{"formula": "NaBaNbSe4", "sg": "P21/m", "xc": "r2SCAN+rVV10", "electron mass (along b) [m_e]": 0.60, "electron mass (at 15° from c) [m_e]": 0.93, "electron mass (at 15° from the normal to the bc plane) [m_e]": 3.4}
{"formula": "Pb2CoPoO6", "sg": "P-1", "xc": "r2SCAN+U", "electron mass (at 6° from [011]) [m_e]": 0.91, "electron mass (at 13° from [110]) [m_e]": 1.5, "electron mass (at 12° from [101]) [m_e]": 2.8}
{"formula": "RaLaCuO₂(BO₃)", "sg": "P4bm, No. 100", "xc": "r2SCAN meta-GGA", "electron mass (in the ab plane) [m_e]": 0.65, "electron mass (along c) [m_e]": 45}
{"formula": "Cs₈H₃Br₄Cl", "sg": "R3̄m, No. 166", "xc": "r2SCAN+rVV10", "electron mass (in the ab plane) [m_e]": 0.59, "electron mass (along c) [m_e]": 0.77}
{"formula": "K₂BaCu(NO₂)₆", "sg": "Fmmm, No. 69", "xc": "r2SCAN meta-GGA", "electron mass (along a) [m_e]": 1.9, "electron mass (along b) [m_e]": 2.4}
{"formula": "SrCu₂Se₂", "sg": "Fddd, No. 70", "xc": "r2SCAN meta-GGA", "electron mass (along b) [m_e]": 0.14, "electron mass (along a) [m_e]": 0.16, "electron mass (along c) [m_e]": 0.17}
{"formula": "K₃CoO₃", "sg": "P6₃/m, No. 176", "xc": "r2SCAN+U", "electron mass (along c) [m_e]": 12}
{"formula": "langasite-type Ba₃Ga₃NbSi₂O₁₄", "xc": "r2SCAN meta-GGA", "electron mass (in the ab plane) [m_e]": 6.2, "electron mass (along c) [m_e]": 0.58}
{"formula": "Mo₃(PO₄)₄", "sg": "P2₁/c, No. 14", "xc": "r2SCAN+U", "electron mass (at 6° from a) [m_e]": 17}
{"formula": "DyP₅", "sg": "P2₁/m, No. 11", "xc": "r2SCAN meta-GGA", "electron mass (at 18° from the normal to the bc plane) [m_e]": 0.34, "electron mass (at 18° from c) [m_e]": 0.45, "electron mass (along b) [m_e]": 1.1}
{"formula": "Rb₃NiF₇", "sg": "P4/mbm, No. 127", "xc": "r2SCAN+U", "electron mass (along c) [m_e]": 14}
{"formula": "BaAgRhCl₆", "sg": "P312, No. 149", "xc": "r2SCAN+rVV10", "electron mass (in the ab plane) [m_e]": 3.4, "electron mass (along c) [m_e]": 3.3}
{"formula": "Ba₂CdNpS₅", "sg": "Cmc2₁, No. 36", "xc": "r2SCAN+rVV10", "electron mass (along a) [m_e]": 5.7, "electron mass (along c) [m_e]": 22, "electron mass (along b) [m_e]": 40}
{"formula": "C₄H₂₀N₄O₆P₂Zn", "sg": "P2₁/c, No. 14", "xc": "r2SCAN+rVV10", "electron mass (along [10−1]) [m_e]": 0.80, "electron mass (along b) [m_e]": 0.87, "electron mass (at 6° from [101]) [m_e]": 3.0}
{"formula": "ZnAu₂F₁₂", "sg": "C2/c, No. 15", "xc": "r2SCAN meta-GGA", "electron mass (at 4° from the normal to the bc plane) [m_e]": 3.2, "electron mass (at 4° from c) [m_e]": 5.9, "electron mass (along b) [m_e]": 7.0}
{"formula": "Tl₂FeCl₂F₂", "sg": "C2/m, No. 12", "xc": "r2SCAN+U+rVV10", "electron mass (at 10° from a) [m_e]": 0.32, "electron mass (at 10° from the normal to the ab plane) [m_e]": 0.47, "electron mass (along b) [m_e]": 0.53}